compound	symmetry	theory	result
CaLaGe₃	Cmcm, #63	r2SCAN	modulus of the lanthanum nuclear quadrupole coupling e²Qq/h 35.5 MHz; maximum lanthanum nuclear quadrupole resonance (NQR) frequency 7.51 MHz
LuNiSi₃	Cmmm, #65	r2SCAN	modulus of the nickel nuclear quadrupole coupling e²Qq/h 7.86 MHz; maximum nickel nuclear quadrupole resonance (NQR) frequency 3.93 MHz
Cu₂Ge(PO₄)₂(OH)₂·4H₂O	P2₁/c, #14	r2SCAN+U	modulus of the germanium nuclear quadrupole coupling e²Qq/h 37.6 MHz; maximum germanium nuclear quadrupole resonance (NQR) frequency 6.15 MHz; phosphorus electric field gradient (Vzz) -1.81 ×10²¹ V/m²; EFG asymmetry parameter η at the P site 0.76
NaMnCl4	C2/c	r2SCAN+U+rVV10	modulus of the manganese nuclear quadrupole coupling e²Qq/h 10.5 MHz; maximum manganese nuclear quadrupole resonance (NQR) frequency 2.85 MHz